Calculated properties

CuPd₃La₂As₄ (P4̄m2) | DFT (r2SCAN) | volume of the conventional unit cell: 194.7 Å³ | number of formula units Z: 1
W₂SeTe₃ (P2₁/m) | r²SCAN+D3(BJ) | unit-cell volume: 299.3 Å³ | number of formula units Z: 2 | volume per atom: 24.94 Å³
AlGaP₂ (P3m1) | PET-OMat-S (machine-learned potential) | volume of the unit cell: 167.1 Å³ | number of formula units Z: 2 | volume per atom: 20.89 Å³
Hf₂Te₃Se (P3m1) | PBE+D3(BJ) | conventional cell volume: 165.1 Å³ | number of formula units Z: 1
Mn₆O₁₁F (Amm2) | r²SCAN+U | conventional cell volume (36 atoms): 342.7 Å³ | volume per atom: 9.520 Å³
Mo₅TiN₆ (I4/mmm) | DFT (PBEsol) | volume of the unit cell (Z = 2): 270.0 Å³ | volume per atom: 11.25 Å³
Bi₂MgBaSb₂ (Cm) | PET-OMAD-S (machine-learned potential) | unit cell volume: 378.8 Å³ | number of formula units Z: 2
LiCa2Mg3Au6 (Cmmm) | hybrid DFT (HSE06) | volume of the unit cell (Z = 2): 475.9 Å³
FeSiO₃ (C2/c) | r²SCAN+U | unit cell volume (40 atoms): 446.4 Å³ | volume per atom: 11.16 Å³
CdSr₂H₆ (I4/mmm) | SevenNet-l3i5 (machine-learned potential) (remark: doubtful: it relaxed to a cell whose proportions differ from the given one's by over 8%) | cell volume V (Z = 2): 237.8 Å³
Ti3AgTe6 (R-3) | DFT (PBEsol) | cell volume V (hexagonal axes, 30 atoms): 756.8 Å³
proton-ordered ice Ic (H₂O) | r²SCAN+rVV10 | unit cell volume: 118.8 Å³ | number of formula units Z: 4
TcRb₂BrCl₅ (I4mm) | r²SCAN+rVV10 | unit cell volume (Z = 2): 495.9 Å³
InMg₂LiO₄ (Cmmm) | r²SCAN+rVV10 | volume of the conventional unit cell: 159.8 Å³ | number of atoms in the cell: 16
Rb3TaSe2Po2 (Fmm2) | r²SCAN+D3(BJ)-ATM | cell volume (Z = 4): 1304 Å³
Co₂RhTa (P4/mmm) | DFT (r2SCAN) | unit cell volume: 50.75 Å³ | number of atoms in the cell: 4 | volume per atom: 12.69 Å³
zinc-blende ZnO | rSCAN | unit cell volume: 93.96 Å³ | number of atoms in the cell: 8 | volume per atom: 11.75 Å³
Ga3AlO6 (Cm) | DFT (PBE) | cell volume: 211.9 Å³ | number of formula units Z: 2 | volume per atom: 10.59 Å³
AgCa₃Ge₃ (C2/m) | DFT (r2SCAN) | cell volume: 655.5 Å³ | number of formula units Z: 4 | volume per atom: 23.41 Å³
Rb3CaCe2Se6 (C2/m) | r²SCAN+rVV10 | unit-cell volume: 761.8 Å³ | number of formula units Z: 2
HfBi₂PbO₆ (Pmm2) | DFT (r2SCAN) | unit-cell volume: 173.2 Å³ | number of formula units Z: 1
TiCrCeO₆ (P4₂nm) | r²SCAN+U | cell volume V (18 atoms): 210.2 Å³ | volume per atom: 11.68 Å³
Hf3P4 (I-43d) | DFT (PBEsol) | unit cell volume (Z = 4): 464.2 Å³ | volume per atom: 16.58 Å³
ordered W₀.₅Mo₀.₅SeTe (P6̄m2) | vdW-DF-C09 | cell volume V (6 atoms): 134.6 Å³
Co3Cu (P4/mmm) | hybrid DFT (HSE06) | volume of the unit cell: 46.91 Å³ | number of atoms in the cell: 4 | volume per atom: 11.73 Å³
Cr₂P₃O₁₂ (R3̄c) | r²SCAN+U | unit-cell volume (hexagonal axes, 102 atoms): 1278 Å³ | volume per atom: 12.53 Å³
Li8GeO6 (P63cm) | DFT (r2SCAN) | unit cell volume: 276.9 Å³ | number of formula units Z: 2
PbTeI6 (P-31c) | DFT (r2SCAN) | cell volume (16 atoms): 735.5 Å³
IrNiFeMo (I4̄m2) | DFT (r2SCAN) | unit cell volume (8 atoms): 104.2 Å³
HfTi2N3 (C2/m) | WC | unit cell volume (24 atoms): 244.8 Å³ | volume per atom: 10.20 Å³
hexagonal La₂O₃ | CHGNet 0.3.0 (machine-learned potential) | unit cell volume (Z = 1): 83.46 Å³
SnZrS₄ (C2/c) | rev-vdW-DF2 | unit cell volume: 552.7 Å³ | number of atoms in the cell: 24